Compound; Symmetry; Functional; Result
hexagonal ordered Ge0.625Si0.375; P63mc, #186; HSE06; "unit cell volume 347.8 Å³; number of atoms in the cell 16"
tetragonal Hf2TiNi; P4/mmm, #123; r2SCAN; "unit cell volume 70.19 Å³; number of formula units Z 1"
rhombohedral LiSbSe2; R-3m, #166; r2SCAN; "unit cell volume (hexagonal axes) 277.0 Å³; number of formula units Z 3; volume per atom 23.08 Å³"
cubic Li2PdIn; F-43m, #216; WC; "unit cell volume (Z = 4) 252.6 Å³; volume per atom 15.79 Å³"
tetragonal ordered RhIn0.2Al0.8; P4/mmm, #123; PET-OMat-S (machine-learned potential); "unit cell volume (10 atoms) 142.3 Å³; volume per atom 14.23 Å³"
post-perovskite CaIrO3; -; SevenNet-0 (machine-learned potential); unit cell volume (20 atoms) 233.4 Å³
RbPbI2Br; P4/mmm; SCAN; "unit cell volume 234.4 Å³; number of atoms in the cell 5"
K3InBr4; Pm-3m; r2SCAN; unit cell volume (8 atoms) 288.7 Å³
tetragonal Sc2Cu2Al; P4/mbm, #127; PBEsol; unit cell volume (10 atoms) 166.7 Å³
Ta10CuPd; P-1; r²SCAN+SOC; "unit cell volume (Z = 1) 207.6 Å³; volume per atom 17.30 Å³"
trigonal CsPbLaF6; P3, #143; r2SCAN; "unit cell volume 154.3 Å³; number of formula units Z 1"
orthorhombic CaCl2; Pnnm, #58; PBEsol; unit cell volume (6 atoms) 163.9 Å³
tetragonal KMgHg2P; P4/nmm, #129; r²SCAN+rVV10; "unit cell volume (Z = 2) 245.2 Å³; volume per atom 24.52 Å³"
tetragonal ordered Mg0.5Cd0.5BeTe2; I-42m, #121; r2SCAN; "unit cell volume 450.9 Å³; number of atoms in the cell 16; volume per atom 28.18 Å³"
orthorhombic TaNb2C3; Cmmm, #65; PBEsol; "unit cell volume 263.4 Å³; number of formula units Z 4"
rutile GeO2; -; AM05; "unit cell volume 58.20 Å³; number of atoms in the cell 6"